| Crystal | Symmetry | Theory | Result |
|---|---|---|---|
| BeTe2 | Pa-3 | PBE | unit cell volume (Z = 4) 278.8 Å³ |
| AgZn2GaTe4 | Pmn21 | r2SCAN+rVV10 | cell volume (16 atoms) 465.8 Å³ |
| PtSe | Fm-3m | PBEsol | cell volume (8 atoms) 141.4 Å³; volume per atom 17.68 Å³ |
| Zr2InAgS6 | P-31m | HSE06 | volume of the conventional unit cell (Z = 1) 231.4 Å³ |
| Si2CGe | P-4m2 | r²SCAN | cell volume V (Z = 1) 60.62 Å³ |
| Be3Ge2O7 | P21 | r²SCAN | volume of the unit cell 466.1 Å³; number of atoms in the cell 48; volume per atom 9.710 Å³ |
| Ga3B4Sb7 | R3m | PET-OMat-S (machine-learned potential) | cell volume V (hexagonal axes, 42 atoms) 963.4 Å³ |
| Al10NbW | P312 | PBEsol | volume of the conventional unit cell (Z = 1) 186.8 Å³ |